| Compound | Symmetry | Case | Functional | Result |
|---|---|---|---|---|
| LaMnAsO6 | #149 | at the lattice parameters of LaMnSbO6 | DFT (r2SCAN) | lowest optical phonon at the zone centre (negative if imaginary) 101.2 cm⁻¹ |
| ZrOSe | P4/nmm | - | DFT (PBEsol) | lowest optical phonon at the zone centre (negative if imaginary) 148.0 cm⁻¹; mean lattice thermal conductivity at 300 K 14.99 W/(m K); lattice thermal conductivity across the c axis at 300 K 16.41 W/(m K); lattice thermal conductivity along the c axis at 300 K 12.16 W/(m K); mean lattice thermal conductivity at 300 K with a single isotope of each element 16.23 W/(m K) |
| HfV5C3N3 | #156 | - | MACE-MPA-0 (machine-learned potential) | lowest optical phonon at the zone centre (negative if imaginary) 69.78 cm⁻¹ |
| Zn2TiPbO6 | #146 | - | DFT (PBEsol) | lowest optical phonon at the zone centre (negative if imaginary) 96.16 cm⁻¹; mean electronic relative permittivity 6.739; long-wavelength refractive index (mean over directions) 2.596 |